Calculated properties

compound  space group  method  result
Al$_{4}$TiO$_{8}$  C2/m, monoclinic  r2SCAN  square root of the a-axis mean-square displacement of Al at 298 K 0.059 Å; rms displacement of Al along the b axis at 298 K 0.056 Å; root-mean-square displacement of aluminum along the c axis at 298 K 0.060 Å; square root of the a-axis mean-square displacement of Ti at 298 K 0.079 Å; rms displacement of Ti along the b axis at 298 K 0.062 Å; root-mean-square displacement of titanium along the c axis at 298 K 0.066 Å
Rb$_{2}$Si$_{2}$S$_{5}$  C2/c, monoclinic  r2SCAN+rVV10  square root of the a-axis mean-square displacement of S at 298 K 0.149 Å; rms displacement of S along the b axis at 298 K 0.148 Å; root-mean-square displacement of sulfur along the c axis at 298 K 0.149 Å
LiUO2(PO4)·4H2O  P4/n  r2SCAN+rVV10  root-mean-square displacement of phosphorus along the c axis at 298 K 0.118 Å; root-mean-square displacement of phosphorus perpendicular to the c axis at 298 K 0.090 Å; root-mean-square displacement of oxygen along the c axis at 298 K 0.137 Å; root-mean-square displacement of oxygen perpendicular to the c axis at 298 K 0.139 Å
Zn2(TeO3)F2  Pnma  r2SCAN  square root of the a-axis mean-square displacement of O at 298 K 0.105 Å; rms displacement of O along the b axis at 298 K 0.080 Å; root-mean-square displacement of oxygen along the c axis at 298 K 0.100 Å; square root of the a-axis mean-square displacement of F at 298 K 0.089 Å; rms displacement of F along the b axis at 298 K 0.123 Å; root-mean-square displacement of fluorine along the c axis at 298 K 0.098 Å
SrNb2O6  P21/c  r2SCAN  square root of the a-axis mean-square displacement of O at 298 K 0.080 Å; rms displacement of O along the b axis at 298 K 0.082 Å; root-mean-square displacement of oxygen along the c axis at 298 K 0.082 Å
Co$_{2}$B$_{2}$O$_{5}$ (cobalt pyroborate)  P-1, triclinic  r2SCAN+U  square root of the a-axis mean-square displacement of Co at 298 K 0.077 Å; rms displacement of Co along the b axis at 298 K 0.075 Å; root-mean-square displacement of cobalt along the c axis at 298 K 0.075 Å; square root of the a-axis mean-square displacement of B at 298 K 0.081 Å; rms displacement of B along the b axis at 298 K 0.071 Å; root-mean-square displacement of boron along the c axis at 298 K 0.073 Å
olivine-type Mn$_{2}$GeSe$_{4}$  -  r2SCAN  square root of the a-axis mean-square displacement of Se at 298 K 0.105 Å; rms displacement of Se along the b axis at 298 K 0.108 Å; root-mean-square displacement of selenium along the c axis at 298 K 0.097 Å
BiO$_{2}$ (bismuth dioxide)  C2/c, monoclinic  r2SCAN  square root of the a-axis mean-square displacement of Bi at 298 K 0.077 Å; rms displacement of Bi along the b axis at 298 K 0.071 Å; root-mean-square displacement of bismuth along the c axis at 298 K 0.076 Å; square root of the a-axis mean-square displacement of O at 298 K 0.091 Å; rms displacement of O along the b axis at 298 K 0.102 Å; root-mean-square displacement of oxygen along the c axis at 298 K 0.095 Å
Mn$_{5}$Si$_{2}$  P4$_{1}$2$_{1}$2, tetragonal  r2SCAN  root-mean-square displacement of manganese along the c axis at 298 K 0.077 Å; root-mean-square displacement of manganese perpendicular to the c axis at 298 K 0.071 Å; root-mean-square displacement of silicon along the c axis at 298 K 0.074 Å; root-mean-square displacement of silicon perpendicular to the c axis at 298 K 0.081 Å
La$_{3}$SbO$_{7}$  Cmcm, orthorhombic  r2SCAN  square root of the a-axis mean-square displacement of La at 298 K 0.070 Å; rms displacement of La along the b axis at 298 K 0.092 Å; root-mean-square displacement of lanthanum along the c axis at 298 K 0.068 Å; square root of the a-axis mean-square displacement of Sb at 298 K 0.055 Å; rms displacement of Sb along the b axis at 298 K 0.061 Å; root-mean-square displacement of antimony along the c axis at 298 K 0.052 Å
Y$_{2}$FeAlO$_{6}$  P2$_{1}$/c, monoclinic  r2SCAN+U  square root of the a-axis mean-square displacement of Y at 298 K 0.066 Å; rms displacement of Y along the b axis at 298 K 0.061 Å; root-mean-square displacement of yttrium along the c axis at 298 K 0.066 Å; square root of the a-axis mean-square displacement of Fe at 298 K 0.060 Å; rms displacement of Fe along the b axis at 298 K 0.061 Å; root-mean-square displacement of iron along the c axis at 298 K 0.058 Å
Na$_{2}$LiIrO$_{4}$  P2/m, monoclinic  r2SCAN  square root of the a-axis mean-square displacement of Ir at 298 K 0.060 Å; rms displacement of Ir along the b axis at 298 K 0.051 Å; root-mean-square displacement of iridium along the c axis at 298 K 0.059 Å; square root of the a-axis mean-square displacement of O at 298 K 0.078 Å; rms displacement of O along the b axis at 298 K 0.076 Å; root-mean-square displacement of oxygen along the c axis at 298 K 0.076 Å
MgIn$_{2}$Se$_{4}$ (magnesium indium selenide)  R-3m, rhombohedral  r2SCAN+rVV10  root-mean-square displacement of magnesium along the c axis at 298 K 0.142 Å; root-mean-square displacement of magnesium perpendicular to the c axis at 298 K 0.130 Å; root-mean-square displacement of indium along the c axis at 298 K 0.121 Å; root-mean-square displacement of indium perpendicular to the c axis at 298 K 0.116 Å; root-mean-square displacement of selenium along the c axis at 298 K 0.116 Å; root-mean-square displacement of selenium perpendicular to the c axis at 298 K 0.116 Å
Na$_{2}$Ni$_{3}$(PO$_{4}$)$_{2}$(OH)$_{2}$  C2/m, monoclinic  r2SCAN+U  square root of the a-axis mean-square displacement of H at 298 K 0.107 Å; rms displacement of H along the b axis at 298 K 0.162 Å; root-mean-square displacement of hydrogen along the c axis at 298 K 0.150 Å; square root of the a-axis mean-square displacement of P at 298 K 0.067 Å; rms displacement of P along the b axis at 298 K 0.073 Å; root-mean-square displacement of phosphorus along the c axis at 298 K 0.068 Å
Ga3O3(AsO4)  R3m  r2SCAN  root-mean-square displacement of gallium along the c axis at 298 K 0.066 Å; root-mean-square displacement of gallium perpendicular to the c axis at 298 K 0.070 Å; root-mean-square displacement of arsenic along the c axis at 298 K 0.055 Å; root-mean-square displacement of arsenic perpendicular to the c axis at 298 K 0.075 Å; root-mean-square displacement of oxygen along the c axis at 298 K 0.090 Å; root-mean-square displacement of oxygen perpendicular to the c axis at 298 K 0.102 Å
CuGeO3  R-3  r2SCAN  root-mean-square displacement of copper along the c axis at 298 K 0.081 Å; root-mean-square displacement of copper perpendicular to the c axis at 298 K 0.093 Å; root-mean-square displacement of germanium along the c axis at 298 K 0.081 Å; root-mean-square displacement of germanium perpendicular to the c axis at 298 K 0.084 Å; root-mean-square displacement of oxygen along the c axis at 298 K 0.099 Å; root-mean-square displacement of oxygen perpendicular to the c axis at 298 K 0.114 Å
BaY$_{2}$Te$_{4}$  Pnma, orthorhombic  r2SCAN+rVV10  square root of the a-axis mean-square displacement of Te at 298 K 0.105 Å; rms displacement of Te along the b axis at 298 K 0.099 Å; root-mean-square displacement of tellurium along the c axis at 298 K 0.106 Å
CaTi$_{5}$O$_{11}$  Pnma, orthorhombic  r2SCAN  square root of the a-axis mean-square displacement of Ca at 298 K 0.074 Å; rms displacement of Ca along the b axis at 298 K 0.129 Å; root-mean-square displacement of calcium along the c axis at 298 K 0.080 Å; square root of the a-axis mean-square displacement of Ti at 298 K 0.063 Å; rms displacement of Ti along the b axis at 298 K 0.069 Å; root-mean-square displacement of titanium along the c axis at 298 K 0.062 Å
BaGd2ZnO5  Pnma  r2SCAN  square root of the a-axis mean-square displacement of Zn at 298 K 0.079 Å; rms displacement of Zn along the b axis at 298 K 0.078 Å; root-mean-square displacement of zinc along the c axis at 298 K 0.067 Å; square root of the a-axis mean-square displacement of O at 298 K 0.087 Å; rms displacement of O along the b axis at 298 K 0.091 Å; root-mean-square displacement of oxygen along the c axis at 298 K 0.090 Å
5H-CaAlSi  -  r2SCAN  root-mean-square displacement of calcium along the c axis at 298 K 0.095 Å; root-mean-square displacement of calcium perpendicular to the c axis at 298 K 0.106 Å; root-mean-square displacement of aluminum along the c axis at 298 K 0.191 Å; root-mean-square displacement of aluminum perpendicular to the c axis at 298 K 0.080 Å; root-mean-square displacement of silicon along the c axis at 298 K 0.126 Å; root-mean-square displacement of silicon perpendicular to the c axis at 298 K 0.078 Å
Co(VO)$_{2}$(PO$_{4}$)$_{2}$  P2$_{1}$/c, monoclinic  r2SCAN+U  square root of the a-axis mean-square displacement of Co at 298 K 0.075 Å; rms displacement of Co along the b axis at 298 K 0.070 Å; root-mean-square displacement of cobalt along the c axis at 298 K 0.082 Å; square root of the a-axis mean-square displacement of V at 298 K 0.061 Å; rms displacement of V along the b axis at 298 K 0.065 Å; root-mean-square displacement of vanadium along the c axis at 298 K 0.068 Å
RuO$_{2}$ (ruthenium dioxide)  P4$_{2}$/mnm, tetragonal  r2SCAN  root-mean-square displacement of ruthenium along the c axis at 298 K 0.044 Å; root-mean-square displacement of ruthenium perpendicular to the c axis at 298 K 0.050 Å; root-mean-square displacement of oxygen along the c axis at 298 K 0.058 Å; root-mean-square displacement of oxygen perpendicular to the c axis at 298 K 0.068 Å
BaB$_{4}$O$_{7}$ (barium tetraborate)  Pmn2$_{1}$, orthorhombic  r2SCAN  square root of the a-axis mean-square displacement of Ba at 298 K 0.069 Å; rms displacement of Ba along the b axis at 298 K 0.069 Å; root-mean-square displacement of barium along the c axis at 298 K 0.067 Å; square root of the a-axis mean-square displacement of B at 298 K 0.058 Å; rms displacement of B along the b axis at 298 K 0.059 Å; root-mean-square displacement of boron along the c axis at 298 K 0.059 Å
Rb3PdH5  P4/mbm  r2SCAN  root-mean-square displacement of rubidium along the c axis at 298 K 0.190 Å; root-mean-square displacement of rubidium perpendicular to the c axis at 298 K 0.191 Å; root-mean-square displacement of palladium along the c axis at 298 K 0.137 Å; root-mean-square displacement of palladium perpendicular to the c axis at 298 K 0.148 Å; root-mean-square displacement of hydrogen along the c axis at 298 K 0.214 Å; root-mean-square displacement of hydrogen perpendicular to the c axis at 298 K 0.251 Å
brannerite-type ZnV2O6  C2/m  r2SCAN  square root of the a-axis mean-square displacement of O at 298 K 0.097 Å; rms displacement of O along the b axis at 298 K 0.093 Å; root-mean-square displacement of oxygen along the c axis at 298 K 0.095 Å
6H-perovskite Ba$_{3}$NiRu$_{2}$O$_{9}$  -  r2SCAN+U  root-mean-square displacement of oxygen along the c axis at 298 K 0.088 Å; root-mean-square displacement of oxygen perpendicular to the c axis at 298 K 0.089 Å
triple perovskite barium cobalt tantalate  -  r2SCAN+U  root-mean-square displacement of barium along the c axis at 298 K 0.076 Å; root-mean-square displacement of barium perpendicular to the c axis at 298 K 0.077 Å; root-mean-square displacement of cobalt along the c axis at 298 K 0.071 Å; root-mean-square displacement of cobalt perpendicular to the c axis at 298 K 0.067 Å; root-mean-square displacement of tantalum along the c axis at 298 K 0.052 Å; root-mean-square displacement of tantalum perpendicular to the c axis at 298 K 0.055 Å
FeTiO$_{3}$ (iron(II) titanate)  Cc, monoclinic  r2SCAN+U  square root of the a-axis mean-square displacement of Fe at 298 K 0.070 Å; rms displacement of Fe along the b axis at 298 K 0.074 Å; root-mean-square displacement of iron along the c axis at 298 K 0.075 Å; square root of the a-axis mean-square displacement of Ti at 298 K 0.062 Å; rms displacement of Ti along the b axis at 298 K 0.065 Å; root-mean-square displacement of titanium along the c axis at 298 K 0.061 Å